Q: What does r2SCAN+U shifted to the HSE06 gap give for triclinic RuCo₃La₄O₁₂ in No. 2?
A: The refractive index at 589 nm at 24° to the c axis is 2.44, the RI at 589 nm (vibration direction 38° from b) is 2.65 and the principal refractive index at 589 nm (42° from a) is 2.87.

Q: What does r2SCAN+U shifted to the HSE06 gap give for monoclinic KCe(SO₄)₂·H₂O in No. 14?
A: The refractive index for 589 nm light polarised parallel to the b-axis is 1.55, the refractive index at 589 nm at 47° to the c axis is 1.57 and the principal refractive index at 589 nm (19° from a) is 1.58.
In the lab, it shows a refractive index of 1.61 (single crystal, at 488 nm, greatest principal value, 298 K).

Q: What does r2SCAN shifted to the HSE06 gap give for monoclinic PbAlO₅As in No. 15?
A: The principal refractive index at 589 nm (26° from a) is 1.98, the refractive index at 589 nm at 49° to the c axis is 2.02 and the refractive index for 589 nm light polarised parallel to the b-axis is 2.04.

Q: What does r2SCAN+U shifted to the HSE06 gap give for triclinic Bi₂V₃P₆O₂₄ in No. 1?
A: The principal refractive index at 589 nm (13° from a) is 1.98, the refractive index at 589 nm at 42° to the c axis is 2.13 and the RI at 589 nm (vibration direction 32° from b) is 2.57.